First-principles data

r2SCAN predicts that alpha-Ta has a volume of the conventional unit cell (2 atoms) of 36.29 Å³.

r²SCAN+rVV10 predicts that Ra2BrCl3 (space group P-4m2) has a volume of the conventional unit cell (6 atoms) of 217.2 Å³.

HSE06 predicts that Pd6CoSi7 (space group P4/mmm) has a volume of the conventional unit cell (14 atoms) of 187.1 Å³ and a volume per atom of 13.36 Å³.

PBEsol predicts that LaLu₃O₆ (space group P3m1) has a volume of the conventional unit cell (Z = 1) of 133.6 Å³ and a volume per atom of 13.36 Å³.

r²SCAN+rVV10 gives PmTeCl (space group P4/nmm) a volume of the conventional unit cell of 159.5 Å³, a number of formula units Z of 2 and a volume per atom of 26.58 Å³.

r2SCAN predicts that YCo (space group I4₁/amd) has a volume of the conventional unit cell of 334.4 Å³ and a number of atoms in the cell of 16.

PET-OMat-S (machine-learned potential) gives Fe2PtNi4 (space group Cm) a volume of the conventional unit cell (14 atoms) of 166.2 Å³.

PBE gives Sm₂Mn₆Fe₁₁C₃ (space group R3̄m) a volume of the conventional unit cell (hexagonal axes, Z = 3) of 811.1 Å³.

r²SCAN+rVV10 predicts that LaNiCuSi₂ (space group P4/nmm) has a volume of the conventional unit cell of 163.6 Å³ and a number of formula units Z of 2.

r2SCAN predicts that Ti5In6 (space group Immm) has a volume of the conventional unit cell (Z = 2) of 437.1 Å³.

r2SCAN gives cation-ordered rocksalt Li₃NbO₄ a volume of the conventional unit cell (Z = 8) of 592.0 Å³.

PBEsol gives SnGa2GeP4 (space group Fmm2) a volume of the conventional unit cell of 666.7 Å³, a number of atoms in the cell of 32 and a volume per atom of 20.83 Å³.